First-principles data

## Ba2LaCr2TaO8 (P4/mmm)
r2SCAN+U results
mean electron effective mass: 0.47 m_e

## C14H26PdO6 (P-1)
vdW-DF2 results
remark: doubtful
mean electron effective mass: 5.86 m_e

## Na2Cr2USe6 (C2/m)
r2SCAN meta-GGA results
mean electron effective mass: 1.10 m_e

## Ca2MnH6 (Fm-3m)
r2SCAN meta-GGA results
mean electron effective mass: 1.70 m_e

## RbLiTiO3 (Cmcm)
r2SCAN meta-GGA results
mean electron effective mass: 2.10 m_e

## PbMnPa2O8 (Cmmm)
r2SCAN meta-GGA results
mean electron effective mass: 2.20 m_e

## CsAg3Se2 (P-3m1)
r2SCAN+rVV10 results
mean electron effective mass: 0.44 m_e

## MgZn5Te6 (P3m1)
r2SCAN meta-GGA results
mean electron effective mass: 0.13 m_e

## Bi2STeI2 (Pm)
TASK results
mean electron effective mass: 0.38 m_e

## PbZn3S4 (P-43m)
optB88-vdW results
mean electron effective mass: 0.31 m_e

## red lead (Pbam)
optB88-vdW results
mean electron effective mass: 0.52 m_e

## SrTaNO2 (Pmc21), +2% uniaxial strain along [010]
TPSS results
mean electron effective mass: 0.56 m_e

## scheelite-type zirconium germanate, -1% biaxial strain in the (001) plane
r2SCAN meta-GGA results
mean electron effective mass: 1.01 m_e

## C28H16Cu2FeN12 (P-1)
r2SCAN+rVV10 results
mean electron effective mass: 10.00 m_e

## Cs3AgHg2Cl8 (P-3m1)
r2SCAN+rVV10 results
mean electron effective mass: 0.46 m_e

## α-PbO (P4/nmm), +2.25% shear strain between [100] and [001]
SG4 results
mean electron effective mass: 0.32 m_e

## FrUSbO6 (Imma)
r2SCAN meta-GGA results
mean electron effective mass: 33.00 m_e

## BAl2As2Sb (Pm)
mBJ results
mean electron effective mass: 0.39 m_e

## AgScZrS4 (Imma)
r2SCAN meta-GGA results
mean electron effective mass: 0.46 m_e

## NaScCu2Cl6 (R-3)
GGA-PBEsol results
remark: doubtful
mean electron effective mass: 2.78 m_e

## platinum disulfide (Pnma)
r2SCAN meta-GGA results
mean electron effective mass: 0.89 m_e

## C13H14FNO2S2Si (P-1)
r2SCAN+rVV10 results
mean electron effective mass: 46.00 m_e

## Na2Ni2CoO6 (C2/m)
r2SCAN+U results
mean electron effective mass: 4.80 m_e

## LiVMoO6 (Cm)
r2SCAN meta-GGA results
mean electron effective mass: 5.50 m_e